Calculated properties

HSE06 hybrid DFT gives SrMnCoP2 (space group I-4m2) a cell volume V of 161.9 Å³ and a number of formula units Z of 2.
DFT-LDA gives InN3Sc2 (space group P-3m1) a unit cell volume of 68.28 Å³ and a number of formula units Z of 1.